First-principles data

r2SCAN run on WV8Ge (space group Amm2, no. 38) finished: volume of the unit cell = 273.6 Å³, number of atoms in the cell = 20
PBEsol run on Sr2Hf3O8 (space group C2/m) finished: cell volume = 388.3 Å³, number of formula units Z = 2
r2SCAN run on half-Heusler ScPdSb (space group F-43m) finished: unit-cell volume (12 atoms) = 255.8 Å³, volume per atom = 21.32 Å³
HSEsol run on La4Cu2O8SSe2 (space group Ccce, no. 68) finished: unit cell volume (Z = 4) = 1055 Å³
PBEsol run on CuPt2 (space group I4/mmm, no. 139) finished: cell volume V = 83.00 Å³, number of formula units Z = 2
r2SCAN run on Al8ScLa3 (space group R3m, no. 160) finished: cell volume (hexagonal axes) = 769.3 Å³, number of atoms in the cell = 36, volume per atom = 21.37 Å³
HSE06 run on Na2SiP2 (space group Ibam, no. 72) finished: volume of the unit cell (Z = 4) = 438.6 Å³
r2SCAN run on TlKSe (space group P21/m, no. 11) finished: volume of the conventional unit cell (6 atoms) = 209.5 Å³